Simulation summary

When trigonal AuCuTbAs2 (P3m1) is calculated with r²SCAN, the volume of the unit cell (5 atoms) is 100.8 Å³ and the volume per atom is 20.16 Å³.

When tetragonal Cu4Mg4As3P (I4mm) is calculated with GGA-PBEsol, the unit-cell volume (24 atoms) is 381.2 Å³.

When trigonal VBiC2 (P3m1) is calculated with PBE+D3(BJ), the unit-cell volume is 187.0 Å³ and the number of formula units Z is 3.

We ran r2SCAN+rVV10 on Y10SiSb5 (Pmc21) and found that its conventional cell volume is 877.1 Å³, its number of formula units Z is 2 and its volume per atom is 27.41 Å³.

We ran r2SCAN+D3(BJ) on patronite vanadium tetrasulphide and found that its cell volume (Z = 8) is 825.3 Å³.

We ran r²SCAN on monoclinic Ga2Te3 (gallium sesquitelluride) (P2_1/m) and found that its cell volume (Z = 2) is 319.2 Å³.

When trigonal In3Ga3As4Bi2 (P3m1) is calculated with r²SCAN, the unit cell volume is 343.9 Å³ and the number of formula units Z is 1.

When tetragonal Sn3SrBa2O9 (P4/mmm) is calculated with GGA-PBE, the volume of the unit cell (15 atoms) is 216.4 Å³ and the volume per atom is 14.43 Å³.

We ran r²SCAN on hexagonal In3Ac (P6_3/mmc) and found that its unit cell volume (8 atoms) is 233.8 Å³.

When hexagonal Zn3GeAl (P6_3mc) is calculated with SG4, the cell volume is 155.6 Å³ and the number of formula units Z is 2.

We ran HSE06 on HfV2N (P4/nmm) and found that its unit cell volume is 101.2 Å³ and its number of atoms in the cell is 8.

We ran MACE-MPA-0 (machine-learned potential) on Zr2AlN3 (I4/mmm) and found that its conventional cell volume is 136.3 Å³ and its number of formula units Z is 2.